First-principles data

crystal & space group & theory & remark & result \\
\hline
KVSe2 & P6_3/mmc, No. 194 & MACE-MPA-0+D3(BJ) (machine-learned potential) & - & volume of the unit cell 175.4 Å³; number of atoms in the cell 8 \\
alpha-VIr & Cmmm, No. 65 & PET-OMat-S (machine-learned potential) & - & unit cell volume (8 atoms) 110.7 Å³ \\
Ca3CdO4 & Pm-3m, No. 221 & r2SCAN+D3(BJ) & - & unit cell volume 107.0 Å³; number of atoms in the cell 8 \\
AgCu8 & P-31m, No. 162 & r2SCAN meta-GGA & - & cell volume 109.5 Å³; number of formula units Z 1 \\
PbTaSe2 & P-6m2, No. 187 & r2SCAN meta-GGA & - & unit cell volume 93.72 Å³; number of atoms in the cell 4; volume per atom 23.43 Å³ \\
NaSc3In2Se6 & Cmcm, No. 63 & r2SCAN meta-GGA & - & unit cell volume 1194 Å³; number of formula units Z 4 \\
rock-salt LaP & - & r2SCAN+rVV10 & - & unit cell volume 221.5 Å³; number of formula units Z 4 \\
Pt2CuAl & P4mm, No. 99 & DFT (PBEsol) & - & cell volume V (4 atoms) 55.94 Å³ \\
Ag3CuSe2 & R32, No. 155 & HSE06 hybrid DFT & - & unit cell volume (hexagonal axes, Z = 3) 387.1 Å³ \\
TiAs2O6Br2 & P-3, No. 147 & SevenNet-0+D3(BJ) (machine-learned potential) & - & unit cell volume (Z = 1) 185.2 Å³ \\
A15 Mo3Ge & Pm-3n, No. 223 & MACE-MPA-0 (machine-learned potential) & - & volume of the conventional unit cell (8 atoms) 122.6 Å³; volume per atom 15.32 Å³ \\
Sr3P4O13 & P-1, No. 2 & r2SCAN meta-GGA & - & cell volume 540.0 Å³; number of atoms in the cell 40 \\
trirutile-type NiTa2O6 & - & PET-OMat-S (machine-learned potential) & - & volume of the conventional unit cell (Z = 2) 209.9 Å³ \\
cubic ScN & - & DFT (PBE) & - & unit cell volume 91.50 Å³; number of formula units Z 4 \\
ordered MgHf0.5Ti0.5O3 & R3, No. 146 & r2SCAN meta-GGA & - & unit cell volume (hexagonal axes, 30 atoms) 323.7 Å³; volume per atom 10.79 Å³ \\
KGaO2 & I-42d, No. 122 & PET-OMAD-S (machine-learned potential) & - & volume of the conventional unit cell 240.5 Å³; number of formula units Z 4 \\
HMnO2 & Pmn2_1, No. 31 & SevenNet-0 (machine-learned potential) & not the ground state & unit cell volume 71.11 Å³; number of formula units Z 2; volume per atom 8.889 Å³ \\
211 MAX phase V2AlC & - & r2SCAN meta-GGA & - & cell volume V (8 atoms) 95.12 Å³ \\
BaAg5Ga2 & Immm, No. 71 & r2SCAN meta-GGA & - & cell volume 342.9 Å³; number of formula units Z 2 \\
TiW & Cmmm, No. 65 & PW91 & - & conventional cell volume (Z = 2) 64.50 Å³ \\
Na2GeO3 & Cmc21 & r2SCAN meta-GGA & - & unit cell volume (Z = 4) 329.8 Å³; volume per atom 13.74 Å³ \\
Y2ScVO6 & P21/c & DFT (PBE) & - & volume of the unit cell (Z = 2) 238.0 Å³ \\
SrMo2O5 & P3m1, No. 156 & r2SCAN meta-GGA & - & unit cell volume (Z = 6) 600.5 Å³ \\
YAu4Ag2 & I4/mmm, No. 139 & r2SCAN+SOC & - & unit cell volume 268.8 Å³; number of atoms in the cell 14; volume per atom 19.20 Å³ \\
Mo4TcO14 & R-3m, No. 166 & r2SCAN+U & - & unit-cell volume (hexagonal axes, 57 atoms) 841.3 Å³ \\
Hf(CN2)2 & Fddd, No. 70 & DFT (PBEsol) & - & volume of the unit cell (56 atoms) 578.5 Å³ \\
GaBNAs & Amm2, No. 38 & PET-OMat-S+D3(BJ) (machine-learned potential) & - & unit-cell volume (8 atoms) 132.2 Å³ \\
TaW3Mo2 & Amm2, No. 38 & EAM (force field) & - & cell volume V 193.3 Å³; number of formula units Z 2; volume per atom 16.11 Å³ \\
LuIr2 & Fd-3m, No. 227 & PET-MAD (a learned potential that was trained on r2SCAN), at its own relaxed structure and not DFT's & - & volume of the unit cell (Z = 8) 413.5 Å³ \\
WPtCu & I4mm, No. 107 & r2SCAN+rVV10 & - & cell volume V 84.08 Å³; number of atoms in the cell 6; volume per atom 14.01 Å³ \\
Ge2Te & P2_1/m, No. 11 & SCAN+rVV10 & - & volume of the unit cell 164.3 Å³; number of atoms in the cell 6; volume per atom 27.39 Å³ \\
Nd2MgNi2 & P4/mbm & r2SCAN meta-GGA & - & volume of the unit cell (Z = 2) 216.9 Å³ \\